DFT results

compound	space group	method	volume [Å³ per atom]
Ni11In5	#10	DFT-r2SCAN	13